First-principles data

At the r²SCAN level, rhombohedral intermetallic Ti3Pd2In2 (R-3m) shows a free-carrier plasma frequency of 2.34 eV, a square root of the mean-square Fermi velocity of 2.95 ×10⁵ m/s, a ρλ of 29.3 ×10⁻¹⁶ Ω m², a lowest free-carrier plasma energy of 2.27 eV, a largest principal value of ω_p of 2.47 eV and a product of bulk resistivity and mean free path (ρ_0λ) along the optimal axis of 27.7 ×10⁻¹⁶ Ω m².